DFT results

Ag4Au4Sn (space group I4/mmm) was studied in r2SCAN, where its unit cell volume (Z = 2) equals 324.5 Å³.

NbRh$_{2}$Cu (space group P4/mmm) was studied in vdW-DF3-opt1, where its unit cell volume (4 atoms) equals 55.76 Å³.

3R-tantalum carbosulfide was studied in r2SCAN+D4, where its unit cell volume (hexagonal axes, 15 atoms) equals 241.9 Å³.

Within PBE, V$_{5}$Ge$_{3}$ (space group I4/mcm) is found to have a unit cell volume of 444.5 Å³ and a number of atoms in the cell of 32.

YRh$_{4}$Si$_{6}$ (space group I$\bar{4}$2m) was studied in MS0, where its unit cell volume equals 352.8 Å³ and its number of atoms in the cell equals 22.

Within vdW-DF2, Si4As7N (space group R3) is found to have a unit cell volume (hexagonal axes, 36 atoms) of 725.5 Å³ and a volume per atom of 20.15 Å³.

CsBiSTe (space group R3m) was studied in vdW-DF3-opt2, where its unit cell volume (hexagonal axes, Z = 3) equals 419.8 Å³.

Within PBE, PbCaH$_{4}$ (space group Pmn2$_{1}$) is found to have a unit cell volume of 161.1 Å³ and a number of formula units Z of 2.

Within r2SCAN+rVV10, La$_{3}$InI$_{3}$ (space group Pm$\bar{3}$m) is found to have a unit cell volume (7 atoms) of 269.4 Å³.

Ca$_{2}$LaF$_{7}$ (space group Imm2) was studied in r2SCAN, where its unit cell volume (20 atoms) equals 264.0 Å³.

Nowotny–Juza LiMgAs was studied in PBE, where its unit cell volume equals 238.8 Å³ and its number of atoms in the cell equals 12.

Within MACE-MPA-0 (machine-learned potential), HgIn$_{4}$P$_{4}$Se (space group R3m) is found to have a unit cell volume (hexagonal axes, Z = 3) of 820.5 Å³.

Within r2SCAN, Cu3GeSe4 (space group I-42m) is found to have a unit cell volume of 337.1 Å³ and a number of formula units Z of 2.

Ba6As3S (space group P21/c) was studied in r2SCAN+rVV10, where its unit cell volume equals 782.6 Å³ and its number of formula units Z equals 2.

Within r2SCAN, Ba$_{3}$TaPb$_{2}$O$_{9}$ (space group P4/mmm) is found to have a unit cell volume of 235.0 Å³ and a number of atoms in the cell of 15.

Within PBEsol, double perovskite Sr2AlTaO6 (space group Fm-3m) is found to have a unit cell volume of 470.6 Å³ and a number of formula units Z of 4.

Ba$_{2}$Pd$_{3}$O$_{4}$Br$_{2}$ (space group I4/mmm) was studied in HSE06, where its unit cell volume (22 atoms) equals 489.3 Å³ and its volume per atom equals 22.24 Å³.

Within SevenNet-l3i5 (machine-learned potential), NbCu (space group P4/nmm) is found to have a unit cell volume (4 atoms) of 61.56 Å³ and a volume per atom of 15.39 Å³.

Bi$_{4}$TeSO$_{12}$ (space group C222) was studied in r2SCAN, where its unit cell volume (36 atoms) equals 504.7 Å³ and its volume per atom equals 14.02 Å³.

Hf$_{2}$Ir$_{6}$B (space group Fm$\bar{3}$m) was studied in r2SCAN, where its unit cell volume (36 atoms) equals 520.9 Å³ and its volume per atom equals 14.47 Å³.

BaCu$_{2}$Se$_{2}$ (space group I4/mmm) was studied in r2SCAN, where its unit cell volume equals 215.2 Å³ and its number of formula units Z equals 2.

Within r2SCAN, Ca$_{3}$AgGa$_{3}$ (space group C2/m) is found to have a unit cell volume of 684.9 Å³, a number of atoms in the cell of 28 and a volume per atom of 24.46 Å³.

Within PBEsol, Pb4TaNbO9 (space group P3c1) is found to have a unit cell volume of 481.4 Å³, a number of atoms in the cell of 30 and a volume per atom of 16.05 Å³.

Within r2SCAN+D3, antimony(III) bromide (SbBr$_{3}$) (space group R3c) is found to have a unit cell volume (hexagonal axes) of 865.0 Å³ and a number of atoms in the cell of 24.